Simulation summary

With r2SCAN+rVV10, we obtain for Ti2BiSb3 (titanium bismuth antimonide) [Fmm2] (biaxially strained by +1% in the (001) plane, cell otherwise fixed) a density of states within about 0.2 eV of the Fermi level of 0.314 states/eV per atom.
With HSE06+SOC, we obtain for hole-type charge carriers in CaO8P2Zn2 [P-1] (remark: The holes are so heavy that they may hop rather than move in bands, which the calculation assumes) a Seebeck coefficient at 300 K (doping 1e+18 per cm³) of 719 μV/K, a Seebeck coefficient at 300 K (doping 1e+19 per cm³) of 521 μV/K, a Seebeck coefficient at 300 K (doping 1e+20 per cm³) of 323 μV/K and a Seebeck coefficient at 300 K (doping 1e+21 per cm³) of 124 μV/K.
Calculations on Cs4Hg3F10 (cesium mercury fluoride) [I4/mmm] with HSE yield a theoretical band gap of 2.8 eV.
Calculations on HgNp2I6 [P-31m] with r2SCAN+rVV10 yield a sizes of spin moments (with spin-orbit coupling, Np) of 3.69 μB.